Simulation summary

Within DFT (PBEsol), La3Rh4Ge4 in #71 is found to have a dω/dP of the highest-frequency Γ-point mode of 4.21 cm⁻¹ per GPa, a mode Grüneisen parameter of the highest-frequency zone-center phonon of 1.96, a pressure coefficient of the highest-frequency Raman mode of 4.21 cm⁻¹ per GPa, a lowest mode Grüneisen parameter among Γ-point phonons above 50 cm⁻¹ of 1.09, a B (hydrostatic compression) of 121 GPa and a highest Γ-point phonon frequency without LO–TO splitting of 259 cm^-1.